Simulation summary

crystal & space group & method & result \\
\hline
Sr3FeSbO7 & I4mm & r2SCAN+U & cell volume V (Z = 2) 328.8 Å³ \\
ordered Mg0.5Cd0.5S0.25Te0.75 & Pmm2, #25 & PBEsol0+SOC & cell volume V (8 atoms) 244.7 Å³; volume per atom 30.58 Å³ \\
skutterudite LaRu4Sb12 & - & r2SCAN0 & cell volume V 790.2 Å³; number of formula units Z 2; volume per atom 23.24 Å³ \\
B3 BeS & - & PET-OMAD-S (machine-learned potential) & cell volume V (8 atoms) 113.3 Å³ \\
V3GaC2 & P63/mmc & r2SCAN & cell volume V (Z = 2) 129.8 Å³ \\
ordered CdS0.75Se0.25 & Cm, #8 & PBEsol & cell volume V (16 atoms) 408.4 Å³ \\
HfGe & Cmcm, #63 & r2SCAN & cell volume V (8 atoms) 144.9 Å³; volume per atom 18.11 Å³ \\
Y4Sb3S & Pmm2 & r2SCAN & cell volume V (Z = 1) 229.4 Å³; volume per atom 28.68 Å³ \\
InAl4N3As2 & I-4m2, #119 & PET-OMAD-S (machine-learned potential) & cell volume V (20 atoms) 303.2 Å³ \\
Hf2Pt3 & I4/mmm, #139 & r2SCAN+rVV10 & cell volume V (Z = 2) 174.1 Å³; volume per atom 17.41 Å³ \\
C15 YAl2 & - & vdW-DF3-opt2 & cell volume V 480.7 Å³; number of formula units Z 8 \\
A15 V3Au & - & PBEsol & cell volume V 111.2 Å³; number of atoms in the cell 8; volume per atom 13.89 Å³ \\